Simulation summary

CaFe2Sb2(PO4)6 (R-3); r2SCAN+U; largest spin moment within a sphere 4.05 μB
V2O2IBr (Pmm2, orthorhombic); hybrid DFT (HSE06); calculated band gap 1.60 eV
Np2CmO6 (P-3m1, trigonal); hybrid DFT (HSE06); calculated band gap 0.38 eV
Ba2PdPt3Zn4 (P-4m2); DFT (r2SCAN); states at the Fermi level per eV per atom of its element (Ba 5d) 0.31; states at the Fermi level per eV per atom of its element (Pd 4d) 0.15; states at the Fermi level per eV per atom of its element (Pt 5d) 0.14; states at the Fermi level per eV per atom of its element (Zn 3d) 0.005
GaP/ZnS on GaP(110); HSE06+SOC; hole barrier from the first layer into the second 1.06 eV; calculated first layer's gap 2.22 eV; calculated second layer's gap 3.25 eV [observed: the interface of ZnS with GaP: valence band offset = 0.83 eV (GaP's edge is the higher)]
CsOsHBr6 (P-1); r2SCAN+rVV10; formation energy -0.65 eV per atom
CsTlCuCl6 (C2, monoclinic); r2SCAN+rVV10; electron mass (at 2° from [101]) 6.8 m_e; electron mass (along b) 8.7 m_e; electron mass (at 5° from [10−1]) 33 m_e
Mg2Ag3Ga3 (Pmmm, orthorhombic); DFT (r2SCAN); states at the Fermi level per eV per atom of its element (Ag 4d) 0.056; states at the Fermi level per eV per atom of its element (Ga 4s) 0.10; states at the Fermi level per eV per atom of its element (Ga 4p) 0.43
Al7P4As3 (R3m, rhombohedral); optB88-vdW; calculated smallest direct gap 2.333 eV
TaNbMo2C2 (P3m1, trigonal); DFT-PBEsol; lowest optical phonon at the zone centre (negative if imaginary) 82.52 cm⁻¹; resistivity from phonons at 300 K (in the basal plane) 13.15 μΩ cm; resistivity from phonons at 300 K (along c) 10.78 μΩ cm; electron-phonon coupling constant λ 0.317; electrons' mean free path at 300 K 9.779 nm
Ca2Ta2O7 (calcium pyrotantalate) (P21, monoclinic); DFT-PBEsol; calculated band gap 3.39 eV
PaHCl2 (R3m, rhombohedral); r2SCAN+rVV10; formation energy -1.60 eV per atom
Y3PTe2 (P-3m1, trigonal); DFT (r2SCAN); resistivity from phonons at 300 K (in the basal plane) 36.92 μΩ cm; resistivity from phonons at 300 K (along c) 40.43 μΩ cm; electron-phonon coupling constant λ 0.380; electrons' mean free path at 300 K 5.906 nm
Sc4Pd3PtZn2 (Cm); DFT (r2SCAN); density 7.618 g/cm³; mean distance to the nearest neighbour 2.624 Å; lattice constant a 6.977 Å; lattice constant b 7.654 Å; lattice constant c 6.979 Å; β of the conventional cell 105.2 °
Y0.125Ga1.875O3 (C2/m, monoclinic), random solid solution; DFT (r2SCAN); mixing energy 31.2 meV/atom; interaction parameter 1.331 eV per shared site; density 5.85 g/cm³; volume above Vegard's law 0.8 %
MnNpO4 (Cmmm, orthorhombic); r2SCAN+U; mean Bader charge (Mn) 1.75 e; mean Bader charge (Np) 2.78 e; mean Bader charge (O) -1.13 e
BaSrZn2Si2 (P-3m1, trigonal); DFT (r2SCAN); shear modulus 38.8 GPa; Young's modulus 93.0 GPa; Poisson ratio 0.20; density 4.50 g/cm³; hydrostatic bulk modulus 51.1 GPa; universal anisotropy index 0.28
Y3InO6 (Ia-3); r2SCAN0; electronic permittivity 3.50; lowest optical vibration at Γ 109 cm⁻¹; highest vibration at Γ, with the longitudinal shift 636 cm⁻¹
(10-14) PrPaC2 surface (R-3m, rhombohedral); DFT (r2SCAN) (remark: on (10−14), next to C, Pa and Pr, at a higher saddle than the lowest, with the bond at 1.87 Å); transition-state energy for splitting N2 in r2SCAN 0.40 eV
Ag14Mg2Te9 (P-1), Mg vacancy, in the growth that favours it most; r2SCAN+rVV10 with HSE06 band edges; formation energy with Fermi level in mid gap -0.32 eV
Cr5Sb4 (I4/m, tetragonal), Mössbauer hyperfine parameters of 121Sb; DFT (r2SCAN); isomer shift against InSb (Sb) -0.08 mm/s; quadrupole coupling (Sb) -3.75 mm/s; field gradient Vzz (Sb) 8.56 ×10²¹ V/m²; field gradient's asymmetry (Sb) 0.15
In2NpI4Br2 (C2/m, monoclinic); r2SCAN+rVV10; electron mass (at 4° from a) 4.0 m_e; electron mass (along b) 5.0 m_e; electron mass (at 4° from the normal to the ab plane) 20 m_e
MnCo8 (I4/mmm, tetragonal); DFT-PBEsol; plasma energy (carriers by spin, majority) 4.5 eV; electron phonon coupling lambda (carriers by spin, majority) 0.20; transport electron phonon coupling (carriers by spin, majority) 0.18; plasma energy (carriers by spin, minority) 3.0 eV; states at Fermi level (carriers by spin, minority) 0.94 per eV per atom; electron phonon coupling lambda (carriers by spin, minority) 0.80
TaNi4Cu (F-43m, cubic); DFT (r2SCAN); states at the Fermi level per eV per atom of its element (Ta 5d) 0.47; states at the Fermi level per eV per atom of its element (Ni 3d) 0.64; states at the Fermi level per eV per atom of its element (Cu 3d) 0.080
(001) Ti2Pt2GaSb surface (I-42d, tetragonal), terminated by half a layer of Pt, with Ti2GaSb beneath, from the bulk band edges; DFT (r2SCAN); surface electron affinity 3.81 eV
Sc2MgO (R-3m), gap: HSE06; an index that was given by hand (remark: with an index that was given by hand); mask's difference in best focus between two pitches 11.6 nm; thickness for an optical density of 3 at 193 nm 80 nm; contrast of the mask's dense lines 95.3 %; film's refractive index n at 193 nm 1.13; film's extinction coefficient k at 193 nm 1.39
rutile tungsten dioxide (P42/mnm, tetragonal), (100)-plane biaxial strain: +1%, cell clamped out of plane; hybrid DFT (HSE06); density of states within about 0.2 eV of the Fermi level 0.156 states/eV per atom
SrHgUBr6 (P-31c, trigonal); r2SCAN+rVV10; net magnetic moment 0.22 μB per atom
Ta4Zr (I4/m); DFT (r2SCAN); lattice constant a 7.555 Å; lattice constant c 3.335 Å; density 14.22 g/cm³; mean distance to the nearest neighbour 2.878 Å
Sc3SnC (Pm-3m, cubic); DFT (r2SCAN); mean Bader charge (Sc) 1.53 e; mean Bader charge (Sn) -2.20 e; mean Bader charge (C) -2.38 e
tetragonal AIS; r2SCAN0; formation energy -0.67 eV per atom
GdSi/CdTe(001) contact; DFT (r2SCAN); interface energy -0.136 J/m²